DFT results

Formula, Symmetry, Method, Plasma energy [eV], Root mean square Fermi speed [×10⁶ m/s], States of both spins at Fermi level [per eV per atom], Electron phonon coupling lambda, Transport electron phonon coupling, Phonon energy below which half of the transport coupling lies [meV]
ThCo, Cmcm, DFT (r2SCAN), 5.4, 0.59, 0.67, 0.47, 0.47, 10